Fr2CuCl5 in P4/mmm, tetragonal by mBEEF -> near-EF spin polarization 58.01 %, maximum local spin moment 0.565 μB
Sr2HfNiO6 in P4/mmm, -2.25% biaxial strain in the (110) plane by LDA -> near-EF spin polarization -9.66 %, maximum local spin moment 0.067 μB
(1 1 0)-oriented SrMoF6 surface in I4/m, tetragonal, 4.3 Å film by PBEsol -> near-EF spin polarization 100 %, maximum local spin moment 1.647 μB
(1 1 1)-oriented Cr2Pt6B surface in Fm-3m, cubic, 4.6 Å film by PBEsol -> near-EF spin polarization 61.79 %